Tl(IO3)3 in R-3 by r²SCAN+rVV10 -> net magnetic moment 0.00 μB per formula unit
La3VO6 (lanthanum vanadium oxide) in Cmc21 by r²SCAN+U+rVV10 (remark: the magnetic order is undecided) -> net moment per formula unit 2.0 μB
CsCl-type CoFe by r²SCAN -> magnetic moment 4.75 μB/formula unit
Ba2TiVS6 (barium titanium vanadium sulfide) in P-3m1 by r²SCAN (remark: other calculations of this phase find no net moment) -> magnetic moment 0.88 μB per formula unit
Pt2Al2GeO5(OH) in P3m1 by r²SCAN+D4 -> net magnetic moment per formula unit 0.00 μB
Li6Mg3CrGe2O12 in Pm by r²SCAN+U (remark: the magnetic order is undecided) -> total spin moment per formula unit 2.00 μB
NaLi2CoF6 (sodium lithium cobalt fluoride) in P1 by r²SCAN+U -> total magnetic moment 0.00 μB/formula unit
FeAlSi in Cmce by r²SCAN -> magnetic moment 0.00 μB per formula unit
Zn3MnS4 (zinc manganese sulfide) in Pmc21 by r²SCAN -> total magnetic moment 0.00 μB/formula unit
Cs3MgBr5 (cesium magnesium bromide) in I4/mcm by r²SCAN+rVV10 -> net moment 0.00 μB per formula unit
Co4BeGaSi2 in P4/mmm by r²SCAN -> total spin moment 0.00 μB per formula unit
Ag2SnBr4 in I4/mmm by r²SCAN+rVV10 -> magnetic moment per formula unit 0.00 μB
trippkeite (CuAs2O4) by MS2 -> magnetic moment 1.00 μB per formula unit
AlBiFe2O6 in R3 by SCAN -> net moment 0.00 μB/formula unit
NbFe4Pd intermetallic in F-43m by r²SCAN+rVV10 -> net magnetic moment 9.01 μB per formula unit
CoCuIn intermetallic in P3m1 by SCAN (remark: another spin order may be lower) -> total spin moment 1.42 μB per formula unit
Mn5Ga2Si (manganese gallium silicide) in I4/mmm by r²SCAN (remark: the magnetic order is undecided) -> total magnetic moment 6.73 μB per formula unit
WTiS3Te in P3m1 by r²SCAN+rVV10 (remark: another spin order may be lower) -> net moment 0.77 μB per formula unit
Ba2SnTcO6 in Fm-3m by r²SCAN -> total spin moment 0.00 μB per formula unit
RaSnWO6 (radium tin tungsten oxide) in P312 by r²SCAN -> net moment 0.00 μB per formula unit
AcTc2Ru2Ge2 (actinium technetium ruthenium germanide) in Cmmm by r²SCAN -> magnetic moment 0.00 μB per formula unit
Ti3VO8 (titanium vanadium oxide) in Cm by PBEsol (remark: another spin order may be lower) -> total magnetic moment 1.00 μB/formula unit
Sr2YFe4O8 (strontium yttrium iron oxide) in Cmmm by PBE+U (remark: another spin order may be lower) -> magnetic moment 1.01 μB per formula unit
NaFeO6I in P312 by PBEsol -> magnetic moment per formula unit 2.00 μB
TbOF in P4/nmm by HLE17 (remark: another spin order may be lower) -> magnetic moment per formula unit 6.0 μB
TiNbSbO6 in P21/c by r²SCAN -> net magnetic moment per formula unit 0.00 μB
SrMnO3 (strontium manganese oxide) in Pm-3m by HSE06 -> total magnetic moment 0.00 μB per formula unit
Tl2NiMnO6 (thallium nickel manganese oxide) in Ibca by r²SCAN+U -> total spin moment per formula unit 0.00 μB
CaFe3O5 in Cmcm by r²SCAN -> magnetic moment 0.00 μB per formula unit
NdZn in Pm-3m by r²SCAN (remark: 4f moments left out) -> magnetic moment 0.00 μB/formula unit
Li5ScS4 (lithium scandium sulfide) in Pmmn by r²SCAN -> total magnetic moment 0.00 μB/formula unit
MoO2 (molybdenum oxide) in P21 by r²SCAN -> total magnetic moment per formula unit 0.00 μB